ScCrCl6 (C2) by HSE06 => sizes of the largest moments within atomic spheres (Cr) 2.76 μB